Calculated properties

[r²SCAN] Cr3C2 (No. 63), ε_biax = +1% in the (001) plane: longest Cr bond length in the first coordination shell = 2.153 Å, (001) out-of-plane strain = -0.767 %